Calculated properties

monoclinic BaO12Sn4Sr3 (Pm) by r²SCAN -> unit cell volume 269.8 Å³, number of formula units Z 1
monoclinic Au2Br3Cl (Pm) by rVV10 -> unit cell volume 170.6 Å³, number of formula units Z 1